First-principles data

monoclinic PbPdSi(P2O7)2 (space group P21/m, No. 11) by DFT (r2SCAN) → energy above hull 0.0 meV/atom, cohesive energy 5.29 eV/atom, density 4.56 g/cm³, formation energy with spin-orbit coupling -2.183 eV/atom
trigonal Zr2N (space group P-3m1, No. 164), neutral point defect V_N, N-rich regime by DFT (r2SCAN) → formation energy 4.15 eV
In2SeS (space group P63mc), Sn substituting for In (site 1 of 4), 1 in 24 by r2SCAN+D3(BJ) (remark: doubtful: the moment doesn't fit the electron count, so bands are partly filled on this k-mesh) → net spin moment of the cell 0.875 μB, largest spin moment on one atom 0.136 μB
hauerite (MnS2) by HSE06+D3 (remark: D3 may have made this false) → calculated least direct gap 2.35 eV
monoclinic ordered Al0.25Ga0.75O (space group C2, No. 5) by DFT (PBEsol) → volume 13.2 Å³/atom
tetragonal DyCr2Ge2 (space group I4/mmm, No. 139) by DFT (r2SCAN) → unscreened plasma energy of free electrons 3.18 eV, least unscreened plasma energy over polarisations 2.77 eV, lowest plasmon 16.54 eV, sunlight absorbed by an opaque piece 52 %, daylight through a 10 nm film 23 %, width of hyperbolic range 0.00 eV
GeS2 (space group Fdd2), (010) surface, 20.7 Å film by hybrid DFT (HSE06) → surface electron affinity 4.25 eV
monoclinic LiGe2MoO6 (space group C2/c, No. 15) by r2SCAN+U → electrons per atom (filled shells, Ge 4s) 0.5, band centre from the valence band top (filled shells, Ge 4s) -8.62 eV, electrons per atom (filled shells, Ge 4p) 1.0, band centre from the valence band top (filled shells, Ge 4p) -5.53 eV, electrons per atom (filled shells, Mo 4d) 4.1, band centre from the valence band top (filled shells, Mo 4d) -2.53 eV
α-V2O5 (space group Pmmn), Si on V's site by r2SCAN+rVV10 with HSE06 band edges → zero phonon line (hole capture at charge -1) 1.94 eV, classical barrier to nonradiative capture (hole capture at charge -1) 0.23 eV
orthorhombic Cs2La2Ti3O10 (space group Fmm2, No. 42) by DFT (r2SCAN) → electron mass (along c) 0.51 m_e, electron mass (along a) 0.54 m_e
Zr2NiIr3Si4 (space group P-4m2) by DFT (r2SCAN) → bulk modulus 209 GPa
tetragonal CaCoAuP (space group P4/nmm, No. 129) by DFT (r2SCAN) → shear modulus 37.2 GPa, Young's modulus 97.7 GPa, Poisson ratio 0.31, density 7.51 g/cm³, hydrostatic bulk modulus 83.5 GPa, universal anisotropy index 1.9
monoclinic Ti3Mn8Ga (space group Cm, No. 8) by DFT (r2SCAN) → bulk modulus 72 GPa
triclinic C16H14CdN6S4 (space group P-1, No. 2) by hybrid DFT (HSE06) → calculated band gap 3.37 eV
hexagonal CaCuSb (space group P63/mmc, No. 194), point defect Cu_i by hybrid DFT (HSE06) → transition level above valence band (+1/0) 0.28 eV, transition level below conduction band (+1/0) 0.01 eV
Ti10O13 (space group C2/m) by r2SCAN+U → volume 10.5 Å³/atom